Calculated properties

| Crystal | Symmetry | Theory | Result |
|---|---|---|---|
| Cs2F6Os | No. 164 | r2SCAN meta-GGA | unit cell volume (Z = 1) 169.1 Å³ |
| Ba4YBi3O12 | Im-3m | r2SCAN meta-GGA | unit cell volume (Z = 2) 654.4 Å³ |
| MoPd5 | No. 189 | GGA-PBEsol | unit cell volume 87.13 Å³; number of atoms in the cell 6 |
| matlockite-type BaFI | - | DFT-LDA | unit cell volume 160.7 Å³; number of formula units Z 2; volume per atom 26.78 Å³ |
| Nb2S4Se2W | No. 8 | r2SCAN+rVV10 | unit cell volume 360.0 Å³; number of formula units Z 2 |
| Br6Ge2Hg | No. 164 | vdW-DF | unit cell volume (Z = 1) 285.7 Å³ |
| HfZrW2C2N2 | C2/m | SevenNet-0 (machine-learned potential) | unit cell volume 369.6 Å³; number of atoms in the cell 32 |
| CeCu2Si2 | I4/mmm | r2SCAN+D4 | unit cell volume 162.0 Å³; number of formula units Z 2 |
| MoRu8 | I4/mmm | r2SCAN meta-GGA | unit cell volume (Z = 2) 249.1 Å³; volume per atom 13.84 Å³ |
| K2NiF4-type MnO4Sr2 | - | DFT-LDA | unit cell volume (14 atoms) 169.8 Å³ |
| BaF6Mg2 | No. 62 | r2SCAN meta-GGA | unit cell volume 491.8 Å³; number of atoms in the cell 36 |
| AlS2Sn | No. 156 | r2SCAN+rVV10 | unit cell volume 82.76 Å³; number of formula units Z 1 |